First-principles data

Calculations on K2NaP (R3m, rhombohedral) with HSE06 yield a theoretical direct band gap of 1.05 eV.

With r2SCAN+U, we obtain for Bi6CoO16S2 (C2, monoclinic) a first moment of the normalized bismuth partial phonon density of states of 108 1/cm, a first moment of the normalized cobalt partial phonon density of states of 193 1/cm, a first moment of the normalized sulfur partial phonon density of states of 660 1/cm and a first moment of the normalized oxygen partial phonon density of states of 432 1/cm.

With r²SCAN, we obtain for Li2EuYF8 (I-4) a Eu 5d PDOS per atom integrated over occupied states of 0.9, a VBM-referenced center of mass of the occupied Eu 5d partial DOS of -3.40 eV, a Eu 4f PDOS per atom integrated over occupied states of 6.1, a VBM-referenced center of mass of the occupied Eu 4f partial DOS of -0.48 eV, an Y 4d PDOS per atom integrated over occupied states of 0.9 and a VBM-referenced center of mass of the occupied Y 4d partial DOS of -3.38 eV.

Calculations on Sr9Ni7O21 (P1) with r2SCAN+U yield an electron density-of-states effective mass of 8.5 mₑ, an effective DOS Nc (T = 300 K) of 6.2e+20 cm^-3, an energy separation to the next conduction band of the same spin of 0.00 eV, a separation between Ec↑ and Ec↓ of 0.00 eV, a density-of-states mass md* for holes of 15 mₑ and a valence band effective density of states Nv at 300 K of 1.4e+21 cm^-3.

With r2SCAN+rVV10, we obtain for Pnma PtSi(100) on Im-3m Nb(110) an interfacial work of separation of 3.99 J/m², a shortest interatomic distance across the interface of 2.41 Å and a junction contact potential of 0.40 eV.

Calculations on Sr2YPdO6 (Fm-3m) with HSE06 yield a max abs(m) in Pd atomic spheres of 0.32 Bohr magnetons and a max abs(m) in O atomic spheres of 0.10 Bohr magnetons.

Calculations on Co3Ir3W2 (P-6m2, hexagonal) with HSE06 (remark: doubtful: it includes the strain energy of another functional's geometry) yield an enthalpy of formation of -0.18 eV/atom.

With r2SCAN+rVV10, we obtain for GaN(11-20) [P63mc] with a NbSb2(001) [C2/m] overlayer (remark: this method failed a lab check: work of separation) an interfacial work of separation of 2.05 J/m².

With r²SCAN, we obtain for Cu2GaAsSe4 (I-42m) an electron effective mass m* of 0.52 mₑ.

With GW (G0W0 from HSE06), we obtain for GeHfO4 (C2/m, monoclinic) a theoretical band gap of 6.27 eV.

Calculations on free holes in InS (I4/mmm, tetragonal) with r2SCAN + spin-orbit coupling (remark: The undoped crystal's own electrons and holes change the coefficient by 10 μV/K or more up to 10¹⁹ per cm³ at 600 K and up to 10²⁰ at 900 K, and the second set's often at heavier doping and lower temperature too. Those values, of which some even have their sign reversed, hang on the gap, and on giving electrons and holes the same relaxation time. r2SCAN usually makes a gap too narrow. HSE06 gives these bands a gap of 0.63 eV) yield a S at carrier concentration 1e+18 cm⁻³ and T = 600 K of 76 μV/K, a S at carrier concentration 1e+19 cm⁻³ and T = 600 K of 299 μV/K, a S at carrier concentration 1e+20 cm⁻³ and T = 600 K of 179 μV/K and a S at carrier concentration 1e+21 cm⁻³ and T = 600 K of 75 μV/K.

Calculations on Bi2O2Se (I4/mmm) with r2SCAN + spin-orbit coupling (remark: The undoped crystal's own electrons and holes change the coefficient by 10 μV/K or more up to 10¹⁸ per cm³ at 600 K and up to 10¹⁹ at 900 K, and the second set's often at heavier doping and lower temperature too. Those values, of which some even have their sign reversed, hang on the gap, and on giving electrons and holes the same relaxation time. r2SCAN usually makes a gap too narrow. HSE06 gives these bands a gap of 0.82 eV) yield an undoped a-axis Seebeck coefficient at 600 K of -210 μV/K, an undoped a-axis Seebeck coefficient at 900 K of -151 μV/K, an intrinsic Scc(600 K) of -472 μV/K and an intrinsic Scc(900 K) of -316 μV/K.

Calculations on TiCoCu (I4mm) with mBEEF (remark: doubtful: it includes the strain energy of another functional's geometry) yield a total-energy difference E − E_Cmcm of 5.78 meV atom⁻¹.

With HSE06 + spin-orbit coupling, we obtain for In0.5Al0.5P/AlAs0.6875P0.1875Sb0.125 on GaAs(110) a valence band offset ΔEv (positive if lower in AlAs0.6875P0.1875Sb0.125) of -0.425 eV, a theoretical band gap Eg of In0.5Al0.5P of 2.168 eV and a theoretical band gap Eg of AlAs0.6875P0.1875Sb0.125 of 1.666 eV.

With r²SCAN, we obtain for HfNb2Ta4 (Ama2, orthorhombic) a hafnium electric field gradient (Vzz) of -7.36 ×10²¹ V/m², an EFG asymmetry parameter η at the Hf site of 0.66, a Hf quadrupolar coupling magnitude of 600 MHz and a highest pure quadrupole resonance frequency of hafnium of 123 MHz.

With HSE06 + spin-orbit coupling, we obtain for mobile electrons in CeNa8O18Si6 (R-3m, rhombohedral) (remark: The electrons are so heavy that they may hop rather than move in bands, which the calculation assumes) a S at carrier concentration 1e+18 cm⁻³ and T = 600 K of -946 μV/K, a S at carrier concentration 1e+19 cm⁻³ and T = 600 K of -748 μV/K, a S at carrier concentration 1e+20 cm⁻³ and T = 600 K of -550 μV/K and a S at carrier concentration 1e+21 cm⁻³ and T = 600 K of -354 μV/K.

Calculations on holes in Cu2MoTe4 (I-42m) with HSE06 + spin-orbit coupling yield a S at carrier concentration 1e+18 cm⁻³ and T = 900 K of 285 μV/K, a S at carrier concentration 1e+19 cm⁻³ and T = 900 K of 403 μV/K, a S at carrier concentration 1e+20 cm⁻³ and T = 900 K of 242 μV/K and a S at carrier concentration 1e+21 cm⁻³ and T = 900 K of 105 μV/K.

With r²SCAN, we obtain for Al2GaGe2IrSc3 (Amm2, orthorhombic) an unscreened Drude plasma energy of 2.79 eV, a minimum unscreened plasma energy over polarizations of 2.63 eV, a ħω of the lowest plasmon of 16.42 eV, a solar-weighted absorptance of an optically thick sample of 52 %, a luminous transmittance of a 10 nm thick film of 21 % and a width of the hyperbolic region of 0.00 eV.

Calculations on Al2Cd3La (P6/mmm, hexagonal) with PBEsol yield a minimum optical phonon frequency ω_min at the Γ point (imaginary modes negative) of 26.78 1/cm.

With r2SCAN+rVV10, we obtain for Cl6InNa2Sb (R3, rhombohedral) an indium electric field gradient (Vzz) of 0.23 ×10²¹ V/m², an EFG asymmetry parameter η at the In site of 0.00, an In quadrupolar coupling magnitude of 4.25 MHz, a highest pure quadrupole resonance frequency of indium of 0.709 MHz, an antimony electric field gradient (Vzz) of -3.89 ×10²¹ V/m² and an EFG asymmetry parameter η at the Sb site of 0.00.

With r²SCAN, we obtain for Ga2HfTi (P4/mmm, tetragonal) an in-plane ρ0 × λ (⊥ c) of 8.684 10⁻¹⁶ Ω m² and an out-of-plane (c-axis) ρλ product of 12.47 10⁻¹⁶ Ω m².

Calculations on GaMnSe3 (Pnma, orthorhombic) with HSE06 yield a theoretical band gap of 0.00 eV.

Calculations on CsS2Tb (R-3m, rhombohedral) with r2SCAN+rVV10 yield a shear modulus of 28.8 GPa, an elastic modulus of 72.0 GPa, a Poisson coefficient of 0.25, a mass density of 5.13 g/cm^3, an incompressibility K of 47.7 GPa and a universal elastic anisotropy (AU) of 0.65.

With HSE06, we obtain for the Na3NbSe4 (001) surface (I-43m, cubic) (d_slab = 14.7 Å) a theoretical lowest direct bandgap of 2.185 eV.